DFT results

Formula; Space group; Case; Theory; Remark; Result
TbSeBr; Pmmn; (001) surface; band alignment in G0W0 (on r²SCAN's bands); 4f levels left out; "G0W0 ionization potential of the most stable surface 7.76 eV; E_vac − E_CBM (G_0W_0) 3.72 eV"
K3La(PO4)2; P21/m; (100) surface; band alignment in G0W0 (on r²SCAN's bands); about 1.4 eV more on a face of like energy; "G0W0 ionization potential of the most stable surface 6.42 eV; electron affinity χ of the lowest-energy surface from G_0W_0 -2.11 eV"